First-principles data

Crystal, Space group, Functional, Remark, Result
Al3GaPAs3, #160, PET-OMAD-S (machine-learned potential), -, unit cell volume (hexagonal axes) 532.9 Å³; number of atoms in the cell 24
Co2Cu, #164, MEAM (force field), -, volume of the conventional unit cell 34.17 Å³; number of atoms in the cell 3; volume per atom 11.39 Å³
ZnMn2Te4, #227, PBE, -, conventional cell volume (Z = 8) 1518 Å³
FeCoPd4Mn10, #12, PBEsol, doubtful, unit cell volume (Z = 2) 383.0 Å³